With r2SCAN, we obtain for CuC2N8·H2O [C2/c] an energy above hull of 340 meV/atom, a cohesive energy of 4.54 eV/atom and a density of 2.49 g/cm³.
Calculations on the orthorhombic HfSi(001)/hexagonal CdS(11-20) interface with r2SCAN+rVV10 with HSE06 band edges (remark: this method failed a lab check: a barrier's change between two metals on one substrate) yield an electron barrier of 0.26 eV and a hole barrier of 1.94 eV.
Calculations on the Mn<sub>4</sub>AuC<sub>2</sub>As (11-20) surface [#187] (t<sub>film</sub> = 7.4 Å) with r2SCAN yield a net magnetic moment of 1.48 μB per atom.
Calculations on Sb substituting for S (site 2 of 3) in HfSnS3Te [P3m1] (1 in 12) with r2SCAN+D3(BJ)+SOC (remark: doubtful) yield a density of states within about 0.4 eV of the Fermi level of 0.249 states/eV per atom.
With r2SCAN, we obtain for Mg<sub>3</sub>Ni<sub>9</sub>GeC<sub>2</sub> [#164] a field gradient Vzz (Ge) of -16.3 ×10²¹ V/m², a field gradient's asymmetry (Ge) of 0.00, a quadrupole coupling size (Ge) of 77.3 MHz, a highest NQR line (Ge) of 12.9 MHz, a field gradient Vzz (C) of -0.27 ×10²¹ V/m² and a field gradient's asymmetry (C) of 0.00.
With HSE06, we obtain for Cu<sub>2</sub>CdGeSe<sub>2</sub>Te<sub>2</sub> [#42] a formation energy of -0.37 eV per atom.
With r2SCAN, we obtain for In<sub>5</sub>Ga<sub>3</sub> [#65] a mean Bader charge (In) of 0.03 e and a mean Bader charge (Ga) of -0.05 e.
Calculations on K3Pu2O7 [Cmc21] with r2SCAN+U yield an energy above hull of 50 meV/atom and a density of 5.99 g/cm³.
Calculations on KZn2TlSb2 [P-3m1] with r2SCAN+rVV10 yield a field gradient Vzz (K) of -0.67 ×10²¹ V/m², a field gradient's asymmetry (K) of 0.00, a quadrupole coupling size (K) of 0.970 MHz, a highest NQR line (K) of 0.485 MHz, a field gradient Vzz (Zn) of 10.9 ×10²¹ V/m² and a field gradient's asymmetry (Zn) of 0.00.
With revPBE0, we obtain for SnBr<sub>2</sub>I<sub>2</sub> [#15] a calculated smallest direct gap of 3.888 eV.
Calculations on Lu<sub>2</sub>ScGaO<sub>6</sub> [#14] with r2SCAN with the gap of HSE06, with independent particles yield a highest principal long-wave refractive index of 2.02 and an energy of the single oscillator that stands for its dispersion of 10.8 eV.
Calculations on the (100) surface of VMnFeSi [F-43m] (ending in VSi over MnFe and, on the other side, ending in MnFe over VSi) with r2SCAN yield a mean surface energy of 3.92 J/m² and a mean tensile surface stress averaged over directions of 4.4 N/m.
Calculations on ThCl2 [P63/mmc] with optB86b-vdW yield a net magnetic moment of 0.00 μB per atom.
With r2SCAN, we obtain for Nd<sub>63</sub>Sc [#225] a density of 6.71 g/cm³, an energy above competing phases of 17 meV/atom and a states at Fermi level of 1.33 per eV per atom.
With r2SCAN, we obtain for Cu<sub>3</sub>(P<sub>2</sub>O<sub>7</sub>)<sub>2</sub> [#14] a calculated whole band gap of the insulating spin of 0.98 eV.
With r2SCAN+U, we obtain for Cu<sub>2</sub>FeV<sub>3</sub>(PO<sub>4</sub>)<sub>6</sub> [#1] a states at the Fermi level of 0.26 per eV per atom.
With r2SCAN+SOC, we obtain for Mg5ZrTa3 [C2/c] a density of states within about 0.4 eV of the Fermi level of 0.547 states/eV per atom.
With HSE06, we obtain for MgB9N [R-3m] a calculated least direct gap of 2.43 eV and a calculated band gap with spin-orbit coupling of 2.37 eV.
Calculations on Zr3CBi [Cmcm] with r2SCAN yield a field gradient Vzz (C) of -0.21 ×10²¹ V/m², a field gradient's asymmetry (C) of 0.92, a field gradient Vzz (Bi) of -9.78 ×10²¹ V/m², a field gradient's asymmetry (Bi) of 0.52, a quadrupole coupling size (Bi) of 99.8 MHz and a highest NQR line (Bi) of 16.3 MHz.
With r2SCAN, we obtain for Mg5Ag2 [C2/c] an interband ε2 (0.5 eV) of 80, an interband ε2 (0.75 eV) of 35, an interband ε2 (1 eV) of 27, an interband ε2 (1.25 eV) of 41, an interband ε2 (1.5 eV) of 43 and an interband ε2 (2 eV) of 17.
With r2SCAN+rVV10, we obtain for TaNbTe4 [P1] a states at the Fermi level per eV per atom of its element (Ta 5d) of 0.67, a states at the Fermi level per eV per atom of its element (Nb 4d) of 0.61, a states at the Fermi level per eV per atom of its element (Te 5s) of 0.010 and a states at the Fermi level per eV per atom of its element (Te 5p) of 0.20.
Calculations on spinel CdRh<sub>2</sub>O<sub>4</sub> with r2SCAN yield an electronic permittivity of 7.50, an ionic permittivity of 3.63, a refractive index of 2.74, a birefringence of 0.000, a reflectance below the gap of 0.216 and an electronic polarisability of 13.9 Å³ per formula unit.
With r2SCAN, we obtain for Bi<sub>2</sub>Si<sub>2</sub>O<sub>7</sub> [#12] a calculated least direct gap of 2.80 eV and a calculated band gap with spin-orbit coupling of 2.28 eV.
With r2SCAN, we obtain for a random alloy of Y0.967Ni0.033N [Fm-3m] a mean nearest neighbour distances (Y–N) of 2.44 Å and a mean nearest neighbour distances (Ni–N) of 2.47 Å.